1. monoclinic Ag6Al3Mg (space group No. 11): r²SCAN bare plasma frequency ω_pl 6.11 eV, root-mean-square Fermi velocity 10.4 ×10⁵ m/s, ρλ 14.3 ×10⁻¹⁶ Ω m², minimum plasma frequency 5.23 eV, highest plasma frequency ω_p in any direction 6.65 eV, resistivity–mean free path product along the best axis 12.7 ×10⁻¹⁶ Ω m²
2. monoclinic As2Mn2O7 (space group No. 12): r²SCAN (remark: not the ground state) maximum local spin moment 4.386 μB